At the r²SCAN level, La6CuAu5 intermetallic (space group #71) shows an imaginary part of the interband dielectric function at 3 eV of 5.3 and an imaginary part of the interband dielectric function at 5 eV of 11. According to r2SCAN with HSE06 band edges, Mg on Ga's site in Ga3O3(PO4) (space group R3m) (in the growth that favours it most) (remark: further charges may be stable) has a ΔE_f(q = 0) with the Fermi energy at the VBM of 1.83 eV and a ΔE_f(q = -1) with the Fermi energy at the VBM of 3.70 eV. At the r²SCAN level, Cm2PN4 (space group #62) shows a mean net Bader charge per curium atom of 1.99 e, an average partial charge on phosphorus by Bader partitioning of 3.57 e and an average partial charge on nitrogen by Bader partitioning of -1.89 e. According to r²SCAN, actinium manganese hydride (AcMn2H6) (space group #191) has a minimum manganese–hydrogen bond distance d_min of 1.76 angstrom and a minimum actinium–hydrogen bond distance d_min of 2.65 angstrom.